Calculations on γ-trititanium pentoxide with PBEsol yield a volume of the conventional unit cell (32 atoms) of 334.5 Å³.
With LDA, we obtain for cubic TlRhTiMg in F-43m a cell volume V of 259.0 Å³ and a number of atoms in the cell of 16.
With r2SCAN, we obtain for tetragonal Sc2AgNaTe2Se2 in P4/mmm a unit cell volume of 192.1 Å³, a number of atoms in the cell of 8 and a volume per atom of 24.01 Å³.
Calculations on cubic CoVSi in F-43m with PBE+rVV10L yield a cell volume of 157.9 Å³ and a number of formula units Z of 4.
With r2SCAN, we obtain for cubic aluminum antimonide a cell volume V (8 atoms) of 235.0 Å³ and a volume per atom of 29.38 Å³.
With r2SCAN+SOC, we obtain for monoclinic VTa2NbC2 in Pm a cell volume V (6 atoms) of 79.09 Å³ and a volume per atom of 13.18 Å³.
Calculations on orthorhombic NbCaO3 with PBEsol yield a unit cell volume (Z = 4) of 241.2 Å³ and a volume per atom of 12.06 Å³.
Calculations on tetragonal ZnSrSbF in P4/nmm with r2SCAN yield a conventional cell volume (Z = 2) of 175.0 Å³.
Calculations on orthorhombic AlPt2Ba in Pnma with r2SCAN yield a cell volume V of 348.5 Å³ and a number of formula units Z of 4.
Calculations on orthorhombic MnFe7 in Pmmm with r2SCAN yield a cell volume V of 97.17 Å³ and a number of atoms in the cell of 8.
With MACE-MPA-0 (machine-learned potential), we obtain for monoclinic AlGaO3 a volume of the unit cell of 207.9 Å³ and a number of atoms in the cell of 20.
Calculations on tetragonal TaNaN2 in I-42d with HSE12s yield a unit cell volume (16 atoms) of 249.1 Å³.
Calculations on chalcopyrite LiInTe2 in I-42d with rev-vdW-DF2 yield a unit cell volume of 535.5 Å³, a number of atoms in the cell of 16 and a volume per atom of 33.47 Å³.
With r2SCAN+D4, we obtain for simple cubic arsenic a unit cell volume (1 atom) of 19.53 Å³.
Calculations on monoclinic GeSi2O6 in C2 with PBE yield a unit cell volume of 238.3 Å³ and a number of formula units Z of 2.
With r2SCAN, we obtain for rhombohedral Pb3Ba in R-3m a unit cell volume (hexagonal axes, Z = 9) of 1230 Å³ and a volume per atom of 34.17 Å³.
With PBEsol, we obtain for orthorhombic CuAl in Pmmn a unit-cell volume (4 atoms) of 52.90 Å³.
With PBEsol, we obtain for ThCoGa4 in Cmcm a unit cell volume of 414.3 Å³, a number of atoms in the cell of 24 and a volume per atom of 17.26 Å³.
Calculations on CoPtO2 delafossite with PBEsol yield a unit cell volume (hexagonal axes) of 120.9 Å³ and a number of atoms in the cell of 12.
With PBE, we obtain for cubic IrMgBa2O6 in Fm-3m a conventional cell volume of 544.9 Å³ and a number of formula units Z of 4.
Calculations on orthorhombic NiPdGe2 in Pmn2_1 with r2SCAN yield a cell volume V (Z = 2) of 118.5 Å³.
With BLYP+D3(BJ), we obtain for rhombohedral Sr2PI in R-3m a volume of the unit cell (hexagonal axes, 12 atoms) of 401.4 Å³.
Calculations on tetragonal Ag9Lu11F42 in P4/m with HSE06 yield a conventional cell volume (Z = 1) of 853.1 Å³ and a volume per atom of 13.76 Å³.
With r2SCAN, we obtain for C3Si7 in I-4m2 a unit cell volume (20 atoms) of 294.0 Å³ and a volume per atom of 14.70 Å³.